CuAsS2 (Pnma) by r²SCAN+rVV10 → quadrupole coupling size (As) 141 MHz, highest NQR line (As) 70.3 MHz
Au3Ag2Sn3(10-11) slab (P63/mcm), d_slab = 11.2 Å by WC → density of states within about 0.2 eV of the Fermi level 0.347 states/eV per atom
ScCuAuGa (F-43m) by r2SCAN → interband ε2 (0.5 eV) 5.3, interband ε2 (0.75 eV) 19, interband ε2 (1 eV) 16, interband ε2 (1.25 eV) 31, interband ε2 (1.5 eV) 39, interband ε2 (2 eV) 21
Ba2Si5N8 (Pmn21), interstitial N, in the growth that favours it most by r²SCAN with HSE06 band edges → formation energy with Fermi level in mid gap 4.21 eV
PuOs2Si2 (I4/mmm) by r2SCAN → states at the Fermi level 0.76 per eV per atom
SrCaLa2CoTe2O12 (R3) by PBEsol+DMFT → calculated band gap 2.96 eV
CsCmMo2O8 (Pccm) by r2SCAN → field gradient Vzz (Cs) 6.28 ×10²¹ V/m², field gradient's asymmetry (Cs) 0.56, quadrupole coupling size (Cs) 0.521 MHz, highest NQR line (Cs) 0.108 MHz, field gradient Vzz (Mo) -7.47 ×10²¹ V/m², field gradient's asymmetry (Mo) 0.32
MoZrSeTe3 (P3m1) by HSE06 → density of states within about 0.4 eV of the Fermi level 0.184 states/eV per atom
quartz-type boron arsenate, boron-site beryllium by DD-RSH-CAM (remark: further charges may be stable) → transition level above valence band (0/-1) 2.93 eV, transition level below conduction band (0/-1) 6.05 eV
Cs2AgBr7 (I4/mmm) by r²SCAN+rVV10 → formation energy -0.94 eV per atom
SnTa3S6 (P63/mcm) by r2SCAN → mean on site force constant (Sn) 40 N/m, mean on site force constant (Ta) 306 N/m, mean on site force constant (S) 182 N/m
Sc5Si2Te (I4/mcm) by r2SCAN → states at the Fermi level 0.74 per eV per atom
Ca2InGaTe5 (Cmc21) by r²SCAN+rVV10 → mean Bader charge (Ca) 1.50 e, mean Bader charge (In) 0.90 e, mean Bader charge (Ga) 0.67 e, mean Bader charge (Te) -0.91 e
C13H13N3O2 (P21) by r²SCAN+rVV10 → mean Bader basin volume (C) 9.8 Å³, mean Bader basin volume (H) 6.2 Å³, mean Bader basin volume (O) 16.6 Å³, mean Bader basin volume (N) 12.1 Å³
CsCdGaF6 (Imma) by r²SCAN + SOC → r2SCAN gap with the coupling 4.84 eV
NaLiBrCl (P63mc) by r²SCAN+rVV10 → electron density of states mass 0.41 m_e, effective density of conduction states at 300 K 6.6e+18 per cm³, distance to the next conduction band 0.62 eV, hole mass 3.6 m_e, hole density of states mass 5.7 m_e, effective density of valence states at 300 K 3.4e+20 per cm³